Computed values

| crystal | space group | functional | remark | magnetic moment [μB per formula unit] |
|---|---|---|---|---|
| orthorhombic Co5Cr | No. 65 | AM05 | doubtful; another spin order may be lower | 3.68 |
| trigonal Sn2Ti6C5 | No. 164 | r²SCAN | - | 0.00 |
| cubic ZrFeF6 | - | r²SCAN | - | 0.00 |
| cubic Na2KSb | No. 225 | HSEsol | - | 0.00 |
| cubic Mg5Eu | No. 216 | r²SCAN | another spin order may be lower | 7.49 |
| monoclinic Ga2Cu2Te3Se | No. 5 | r2SCAN+rVV10 | - | 0.00 |
| Mn2SiO4 | Pnma | optB86b-vdW | in its own antiferromagnetic order | 0.00 |
| hexagonal CoMoP | No. 189 | r²SCAN | the magnetic order is undecided | 0.20 |
| tetragonal Ga3Al3Co2Ti4 | No. 139 | LDA | - | 0.32 |
| cubic FeCaSrBaS6 | No. 216 | mBEEF | another spin order may be lower | 3.71 |
| trigonal KLuS2O8 | No. 164 | r²SCAN | - | 0.00 |
| monoclinic SnMgAg2O4 | No. 15 | r2SCAN+rVV10 | - | 0.00 |
| orthorhombic MgSr2GeO5 | No. 46 | r²SCAN | - | 0.00 |
| monoclinic VFeLa2O6 | No. 14 | r2SCAN+U | - | 0.00 |
| orthorhombic RhNbTe5 | No. 63 | r2SCAN+rVV10 | - | 0.00 |
| orthorhombic AgFe | No. 65 | PBE | another spin order may be lower | 2.76 |
| tetragonal AgAu4Mn | No. 123 | WC | not the ground state | 4.27 |
| monoclinic CdAg2GeS4 | No. 7 | r²SCAN | - | 0.00 |
| orthorhombic KRbP3 | No. 69 | r²SCAN | - | 0.00 |
| tetragonal TaTe | No. 129 | r2SCAN+D4 | - | 0.00 |
| (SBr2Cl)(SO3Br) | P-1 | r2SCAN+D4 | - | 0.00 |
| tetragonal FeWTa2 | No. 123 | r²SCAN | - | 1.02 |
| Zn3Ga | Pm-3m | r²SCAN | - | 0.00 |
| TaW3C4 | P-6m2 | r²SCAN | - | 0.00 |